First-principles data

Within PET-MAD-S 1.6 (machine-learned potential), post-aragonite CaCO$_{3}$ is found to have a cell volume V of 105.6 Å³, a number of formula units Z of 2 and a volume per atom of 10.56 Å³.
Within PBE, CsCl-type ScRu is found to have a cell volume V (Z = 1) of 33.08 Å³.
Within r2SCAN+rVV10, Sr$_{2}$Ca$_{2}$Bi$_{2}$Se (No. 139) is found to have a cell volume V (14 atoms) of 497.3 Å³.
Ni$_{5}$Au$_{4}$ (No. 139) was studied in PBEsol, where its cell volume V equals 240.6 Å³ and its number of formula units Z equals 2.
Within SevenNet-l3i5 (machine-learned potential), TiMoN$_{2}$ (No. 123) is found to have a cell volume V of 39.68 Å³, a number of atoms in the cell of 4 and a volume per atom of 9.921 Å³.
HfTi$_{6}$N$_{7}$ (No. 12) was studied in r²SCAN, where its cell volume V equals 276.1 Å³ and its number of formula units Z equals 2.
KCdCO$_{3}$F (No. 187) was studied in PBEsol+D3(BJ), where its cell volume V equals 95.24 Å³ and its number of atoms in the cell equals 7.
Within r²SCAN, B$_{4}$Al$_{3}$NAs$_{6}$ (No. 160) is found to have a cell volume V (hexagonal axes) of 691.7 Å³, a number of formula units Z of 3 and a volume per atom of 16.47 Å³.
Within r²SCAN, Ra$_{2}$InO$_{3}$F (No. 129) is found to have a cell volume V of 257.2 Å³ and a number of formula units Z of 2.
Within r²SCAN, Ti4IrNiAl6 (Imm2, No. 44) is found to have a cell volume V of 358.2 Å³ and a number of formula units Z of 2.
Within rev-vdW-DF2, W2SeTe3 (P3m1) is found to have a cell volume V of 145.0 Å³ and a number of formula units Z of 1.
Within r2SCAN+U, NiSc$_{2}$NpO$_{8}$ (No. 12) is found to have a cell volume V (Z = 2) of 289.0 Å³.
Sc$_{3}$TaO$_{7}$ (No. 20) was studied in PBEsol, where its cell volume V equals 508.5 Å³ and its number of formula units Z equals 4.
Pb$_{2}$ZrSnO$_{6}$ (No. 99) was studied in revPBE, where its cell volume V (Z = 1) equals 150.5 Å³.
Within PBEsol, Lu$_{2}$HfO$_{5}$ (No. 15) is found to have a cell volume V (Z = 4) of 429.5 Å³.
Within SevenNet-0 (machine-learned potential), In$_{3}$Na$_{5}$O$_{4}$ (No. 12) is found to have a cell volume V (Z = 2) of 428.7 Å³.
TiIrRuAl6 (P4mm) was studied in MS-PBEl, where its cell volume V equals 160.7 Å³, its number of formula units Z equals 1 and its volume per atom equals 17.85 Å³.
Within r²SCAN, CaCdS$_{2}$ (No. 216) is found to have a cell volume V of 1800 Å³, a number of atoms in the cell of 64 and a volume per atom of 28.13 Å³.
Within MACE-MPA-0 (a learned potential that was trained on PBE), at its own relaxed structure and not DFT's, GdSi (Pnma) is found to have a cell volume V (Z = 4) of 179.3 Å³.
Within PBEsol, Ag2As2CuFeO8 (P-4, no. 81) is found to have a cell volume V of 192.2 Å³ and a number of atoms in the cell of 14.
zinc-blende SiGe (F-43m) was studied in SCAN, where its cell volume V (8 atoms) equals 170.6 Å³.
LiAlS$_{2}$ (No. 141) was studied in r²SCAN, where its cell volume V (Z = 4) equals 253.9 Å³.
Pb$_{3}$MgS$_{2}$Se$_{2}$ (No. 166) was studied in r²SCAN, where its cell volume V (hexagonal axes, 24 atoms) equals 616.8 Å³.
Within r²SCAN, Zr$_{3}$PtC (No. 63) is found to have a cell volume V of 354.0 Å³ and a number of atoms in the cell of 20.